Compound  Symmetry  System  Functional  Remark  Result  lab value
dehydroxylated pyrophyllite (Al2Si4O11)  -  +0.75% (001) biaxial strain  r²SCAN+D3(BJ)  without LO-TO splitting  top optical phonon 1131 cm⁻¹  -
Mn5SiC  Cmcm  -  r²SCAN  -  calculated band gap 0.00 eV  -
Cd4O2TeSe  I-4  -  r²SCAN  -  density 6.251 g/cm³; mean distance to the nearest neighbour 2.355 Å; lattice constant a 5.732 Å; lattice constant c 11.13 Å; mean distance from Se to its 4 nearest neighbours 2.692 Å; mean distance from Te to its 4 nearest neighbours 2.804 Å  -
Cr4Al2SiC  P-6m2  -  r²SCAN  doubtful  net moment 0.76 μB per atom  -
Ba4B2ON4  Cmce  Vac(O) center, defect formation energy minimized over growth conditions  r²SCAN with HSE06 band edges  further charges may be stable  formation energy with Fermi level in mid gap -0.28 eV  -
SnP4O11  P-1  -  r²SCAN  -  calculated band gap 4.76 eV  -
Se2O5 (diselenium pentoxide)  P2_1/c  -  r²SCAN+rVV10  -  mean Bader basin volume (Se) 11.1 Å³; mean Bader basin volume (O) 16.4 Å³  -
Rb4AuBr3  Cmmm  neutral Br vacancy (site 2 of 2), 32-atom cell, from the pure elements  PET-OMat-S+D3(BJ) (machine-learned potential)  -  defect formation energy 4.09 eV  -
Y2ZnS4  Pnma  Zn vacancy, in the growth that favours it most  r²SCAN with HSE06 band edges  -  formation energy with Fermi level at valence band top (charge +4) 0.52 eV; formation energy with Fermi level at valence band top (charge +3) 0.63 eV; formation energy with Fermi level at valence band top (charge +2) 0.77 eV; formation energy with Fermi level at valence band top (charge +1) 1.78 eV; formation energy with Fermi level at valence band top (charge 0) 2.38 eV; formation energy with Fermi level at valence band top (charge -1) 3.02 eV  -
chalcopyrite zinc silicon arsenide  I-42d  -  an optimally tuned hybrid with spin-orbit coupling  -  calculated band gap 1.79 eV  band gap 1.7 eV (chalcopyrite, 298 K)
AsPO4  Pnma  -  HSE  -  calculated least direct gap 6.50 eV; calculated band gap with spin-orbit coupling 6.49 eV  -
KMgMnCl5  C2/c  -  r²SCAN+U+rVV10  -  electron mass (along c) 2.5 m_e; electron mass (along b) 4.2 m_e; electron mass (normal to the bc plane) 6.6 m_e  -
BaNb2O6 (barium metaniobate)  Pbam  self-trapped hole (STH)  r²SCAN  -  trapping energy 0.45 eV; level above valence band 1.60 eV; distortion energy 1.15 eV; hopping barrier 0.14 eV  -
Cs4HgP2  R-3m  -  r²SCAN+rVV10  -  net moment 0.00 μB per atom  -
Y2Au4ZnSi3  P-4m2  -  r²SCAN  -  electrons per atom (filled shells, Si 3p) 3.3; band centre from the Fermi level (filled shells, Si 3p) -3.89 eV  -
SrPbO2  P21/m  -  r²SCAN  -  density 6.59 g/cm³; energy above competing phases 20 meV/atom; cohesive energy 4.67 eV/atom  -
olivine-type Mg2GeSe4  -  -  revPBE  -  calculated band gap 1.49 eV  band gap 2.02 eV (orthorhombic, single crystal)
LaInSe  P4/nmm  -  r²SCAN+rVV10  -  largest atomic moment 0.13 μB; magnetisation 0.00 T; size of the spin polarisation at Fermi level 0.00 %  -
C10H14N3NaO5S  P-1  -  r²SCAN+rVV10  -  bulk modulus 22 GPa  -
NbFePtPd  I-4m2  cell parameters taken from VFePtPd  PBEsol+DMFT  -  largest lasting moment of a d shell in the paramagnet 1.665 μB; largest instantaneous moment of a d shell 2.273 μB; mass enhancement of the quasiparticles 2.858  -
Pb3Tc gate electrode on amorphous Al2O3  -  -  r²SCAN with HSE06 band edges  a learned potential made the glass; doubtful  hole barrier 4.256 eV  -
SrGe2P2  P42mc  Sr vacancy, site 2a at 0 0 0  HSE  -  transition level above valence band (0/-1) 0.01 eV; transition level below conduction band (0/-1) 1.11 eV; transition level above valence band (-1/-2) 0.05 eV; transition level below conduction band (-1/-2) 1.07 eV  -
Pt5GaSi  P4/mmm  -  r²SCAN  -  electrons per atom (filled shells, Si 3p) 2.8; band centre from the Fermi level (filled shells, Si 3p) -4.88 eV  -
Tc(10-10) [P6_3/mmc] on top of BiPO4(0001) [P3_121]  -  -  r²SCAN+rVV10  -  shortest distance across 2.03 Å; interface dipole -0.0369 eV  -